First-principles data

r²SCAN predicts that Fe7Al2 (No. 164) has a total magnetic moment per atom of 1.91 μ_B/atom.

r2SCAN+U predicts that TlMnF4·H2O (C2/c) has a stiffness matrix element C46 of -0.4 GPa.

r2SCAN+rVV10 gives VIr3 (110) on top of CaTiO3 (100) a minimum interfacial distance of 1.76 Å and an interfacial dipole of 0.12 eV.

r2SCAN+rVV10 predicts that the (001) surface plane of stannite-type Cu2CdGeTe4 (remark: may be polar) has a specific surface energy of 0.90 J/m^2.

r²SCAN gives ordered MoGe0.5Si1.5 (No. 25) (with the lattice vectors of Ti2GeSi3) a mean nearest-neighbour distance of 2.639 Å and an average nearest-neighbor distance at the 12-coordinate Mo site of 2.743 Å.

r²SCAN predicts that NaBeAs (No. 194) has an average vibrational frequency of the sodium atoms of 150 1/cm, an average vibrational frequency of the beryllium atoms of 480 1/cm and an average vibrational frequency of the arsenic atoms of 157 1/cm.

r2SCAN+D4 gives Si2TeS (Pmc21) a total magnetic moment per atom of 0.00 μ_B/atom.

PET-OMAD-S (machine-learned potential) gives Au2In3Sn (R3m) a lowest optical phonon frequency at Γ (imaginary shown as negative) of 27.21 1/cm.

r2SCAN+rVV10 predicts that C16H20MnN10O4S2 (P-1) has an on-site magnetic moment m_Mn of 4.20 Bohr magnetons.

r2SCAN+rVV10 with dielectric-dependent hybrid r2SCAN band edges gives the GaP (110)/BeTe (110) heterojunction a valence band step from BeTe to GaP of -0.19 eV.

r2SCAN, from the optical spectrum gives Dy4MgRu (No. 216) a Drude plasma energy ħω_p of 1.06 eV.

r²SCAN predicts that HfPd2Cu (No. 123) has a mean atomic volume of 15.4 Å³/atom.

r²SCAN predicts that the (110) surface of CuGaSeS (I212121) (ending in CuGaSe2 over CuGaS2, from the bulk band edges) has a surface electron affinity of 4.26 eV.

r²SCAN gives BaSrNBr (No. 160) a lowest optical phonon frequency at Γ (imaginary shown as negative) of 76.56 1/cm, an average κ_L at 300 K of 2.892 W/(m K), a lattice contribution to the thermal conductivity normal to the c axis at 300 K of 3.307 W/(m K), a phonon thermal conductivity along the c-axis at 300 K of 2.062 W/(m K) and a lattice thermal conductivity (κ_xx + κ_yy + κ_zz)/3 at 300 K with one isotope per element of 2.914 W/(m K).

r²SCAN gives FrRu2O8 (No. 166) a Curie temperature of 69 K, a mean-field critical temperature of 90 K, a Weiss constant θ of 90 K and an energy span of the magnon dispersion of 144 meV.

r²SCAN gives Cd3BeS4 (No. 215) (evaluated at temperature T = 300 K) a size of cubic forces relative to harmonic forces in per cent for classical thermal motion of 21, a 100 × τ_4ph⁻¹/τ_total⁻¹ for heat-carrying modes of 15 and a tunnelling contribution as a percentage of thermal conductivity of 2.

r²SCAN gives K2Cu3InF12 (No. 12) a K 3p orbital occupancy per atom of 6.0, a band center ε_3p − E_F of occupied K states of -12.21 eV, a Cu 3d orbital occupancy per atom of 8.9, a band center ε_3d − E_F of occupied Cu states of -3.35 eV, an In 5s orbital occupancy per atom of 0.4 and a band center ε_5s − E_F of occupied In states of -6.54 eV.

r²SCAN gives NbPd6Cu5 (No. 65) a niobium electric field gradient (V_zz) of 1.92 ×10²¹ V/m², an EFG asymmetry (Nb) of 0.28, a magnitude of the Nb quadrupole coupling constant of 14.9 MHz and a highest Nb NQR frequency of 2.46 MHz.

r2SCAN + SOC gives TeSe3O (No. 1) (remark: The undoped crystal's own electrons and holes change the coefficient by 10 μV/K or more up to 10¹⁸ per cm³ at 900 K, and the second set's often at heavier doping and lower temperature too. Those values hang on the gap, and on giving electrons and holes the same relaxation time. r2SCAN usually makes a gap too narrow. HSE06 gives these bands a gap of 1.70 eV) an intrinsic charge-carrier density (n_i, 600 K) of 9e+14 per cm³ and an intrinsic charge-carrier density (n_i, 900 K) of 1.1e+17 per cm³.

HSE06 predicts that TlBiTeSe (No. 160) has a calculated minimum vertical gap between the valence and conduction bands of 0.65 eV, a calculated E_g (with SOC) of 0.13 eV and a calculated E_g^dir (with SOC) of 0.13 eV.

r²SCAN gives Ba3BiO6 (P21/c) a total magnetic moment per atom of 0.10 μ_B/atom.

r²SCAN predicts that Ga2GeO5 (Pnnm) has an ionisation energy of a hydrogen-like donor of 74.8 meV, an effective Bohr radius of a hydrogenic donor of 11.2 Å and a static dielectric constant for point-charge screening of 8.6.

BLYP+SOC gives AlB2-type chromium diboride ((0001) in-plane biaxial strain of +1%) a total magnetic moment per atom of 0.20 μ_B/atom.

r2SCAN+U predicts that BiNi2ScO6 (No. 146) has a Ni-site μ_spin magnitude (incl. SOC) of 1.67 Bohr magnetons.